## Al2MoO6 (P42/mnm, no. 136), interstitial hydrogen (H_i), growth conditions giving the lowest defect formation energy
r2SCAN with HSE06 band edges results
remark: further charges may be stable
formation energy with Fermi level at valence band top (charge +1): -1.79 eV
formation energy with Fermi level at valence band top (charge 0): -0.04 eV